First-principles data

## monoclinic PdRh₂B₂ [Cc]
DFT-r2SCAN results
orbital-resolved DOS at EF for Rh 4d (eV⁻¹ per Rh atom): 0.44
orbital-resolved DOS at EF for Pd 4d (eV⁻¹ per Pd atom): 0.17
orbital-resolved DOS at EF for B 2p (eV⁻¹ per B atom): 0.14

## hexagonal AlMg₂ [P6̄2m]
DFT-r2SCAN results
orbital-resolved DOS at EF for Al 3p (eV⁻¹ per Al atom): 0.50

## Ho2Cr2C3 [C2/m]
DFT-r2SCAN results
orbital-resolved DOS at EF for Ho 5d (eV⁻¹ per Ho atom): 0.28
orbital-resolved DOS at EF for Cr 3d (eV⁻¹ per Cr atom): 0.89
orbital-resolved DOS at EF for C 2p (eV⁻¹ per C atom): 0.081

## Ir3InAl2 [P4/mmm]
DFT-r2SCAN results
orbital-resolved DOS at EF for Ir 5d (eV⁻¹ per Ir atom): 0.41
orbital-resolved DOS at EF for In 5s (eV⁻¹ per In atom): 0.011
orbital-resolved DOS at EF for In 5p (eV⁻¹ per In atom): 0.13
orbital-resolved DOS at EF for Al 3p (eV⁻¹ per Al atom): 0.095

## Sc2HfZrP4 [P2/m]
DFT-r2SCAN results
orbital-resolved DOS at EF for Sc 3d (eV⁻¹ per Sc atom): 0.41
orbital-resolved DOS at EF for Hf 5d (eV⁻¹ per Hf atom): 0.62
orbital-resolved DOS at EF for Zr 4d (eV⁻¹ per Zr atom): 0.82
orbital-resolved DOS at EF for P 3p (eV⁻¹ per P atom): 0.11

## monoclinic Ti₂LaSr₂O₇ [Cm]
r2SCAN+U results
orbital-resolved DOS at EF for Sr 4d (eV⁻¹ per Sr atom): 0.007
orbital-resolved DOS at EF for La 5d (eV⁻¹ per La atom): 0.018
orbital-resolved DOS at EF for La 4f (eV⁻¹ per La atom): 0.017
orbital-resolved DOS at EF for Ti 3d (eV⁻¹ per Ti atom): 0.28
orbital-resolved DOS at EF for O 2p (eV⁻¹ per O atom): 0.011

## Zr3PtAl3Si2 [P-62m]
DFT-r2SCAN results
orbital-resolved DOS at EF for Zr 4d (eV⁻¹ per Zr atom): 1.25
orbital-resolved DOS at EF for Pt 5d (eV⁻¹ per Pt atom): 0.34
orbital-resolved DOS at EF for Al 3p (eV⁻¹ per Al atom): 0.23
orbital-resolved DOS at EF for Si 3p (eV⁻¹ per Si atom): 0.15

## orthorhombic Al₃Zn₂Sr₃ [Cmcm]
DFT-r2SCAN results
orbital-resolved DOS at EF for Sr 4d (eV⁻¹ per Sr atom): 0.62
orbital-resolved DOS at EF for Zn 3d (eV⁻¹ per Zn atom): 0.010
orbital-resolved DOS at EF for Al 3p (eV⁻¹ per Al atom): 0.60